Computed values

We ran r2SCAN on trigonal Mn3Mg3Se4Te2 (space group No. 156) (+2% biaxial strain in the (0001) plane) (remark: not the ground state) and found that its lowest ω_opt(Γ) (< 0 if imaginary) is 25.10 cm^-1. We ran r2SCAN on trigonal AlGaN2(10-10) (space group No. 156) (AlN-terminated, with GaN beneath, from the bulk band edges) and found that its valence band maximum below the vacuum level is 6.0 eV. When rhombohedral Zr3N2(0001) (space group No. 167) (5.2 Å film) is calculated with optB88-vdW, the mean density of states in a window of roughly ±0.2 eV centred on E_F is 1.058 states/eV per atom. When cubic NbSrO3 is calculated with rSCAN, the mean density of states in a window of roughly ±0.2 eV centred on E_F is 0.243 states/eV per atom. When tetragonal NiSr3Ba (space group No. 107) is calculated with r²SCAN+rVV10, the average QTAIM atomic volume of Ba is 45.1 Å³, the average QTAIM atomic volume of Sr is 42.0 Å³ and the average QTAIM atomic volume of Ni is 53.9 Å³. When W3MnB3 (space group Cmcm) is calculated with r2SCAN, the resistivity × MFP, worst axis is 15.4 ×10⁻¹⁶ Ω m² and the spin polarization P of the electric current is -26 %. We ran HSE06 on MgSc6Se8 (space group Fm-3m) and found that its calculated bandgap is 0.0 eV. When CoSi on Si(110), with segregated Ag is calculated with r²SCAN with HSE06 band edges (remark: this method failed its lab check), the n-type barrier height is 0.64 eV and the p-type barrier height is 0.48 eV. We ran HSE06 on cubic MnAg4Cl6F (space group No. 216) and found that its size of the largest magnetic moment inside any manganese atomic sphere is 4.19 μ_B. We ran r²SCAN+rVV10 on Fd-3m TiW(100) [bcc (100)] on I4/mmm Ba2SnO4(001) and found that its shortest distance across the interface is 1.89 angstrom and its interface dipole barrier is 3.17 eV. We ran r2SCAN on rhombohedral Re2RbCsO8 (space group No. 166) and found that its abs(C_Q) for Rb is 25.0 MHz, its highest pure quadrupole resonance frequency of rubidium is 12.5 MHz, its electric field gradient V_zz at Re is -0.24 ×10²¹ V/m², its abs(C_Q) for Re is 11.4 MHz and its highest pure quadrupole resonance frequency of rhenium is 3.42 MHz. We ran HSE06 + spin-orbit coupling on electron transport in orthorhombic ScBiO4 (space group No. 65) and found that its Seebeck coefficient (1e+18 cm⁻³ doping, 600 K) is -426 uV/K, its Seebeck coefficient (1e+19 cm⁻³ doping, 600 K) is -234 uV/K and its Seebeck coefficient (1e+20 cm⁻³ doping, 600 K) is -84 uV/K. We ran r²SCAN+rVV10 on monoclinic VRbP2S7 (space group No. 5) and found that its effective mass m_n* for electrons 2° away from the a axis is 4.6 m0 and its m_e*[010] is 21 m0. When monoclinic PtNi3Y4(001) (space group No. 6) (Y-terminated, with Ni, Ni, Y, Y and Ni beneath) is calculated with r2SCAN, the work function is 2.5 eV. We ran HSE06 on H at an interstitial site (H_{i}) in monoclinic ZrO2 (space group No. 14) (remark: shallow levels aren't counted) and found that its most positive stable net charge is 1 e and its minimum stable charge is -1 e. We ran HSE06 on monoclinic Rh3CuSr2O8 (space group No. 8) and found that its calculated bandgap is 0.9 eV.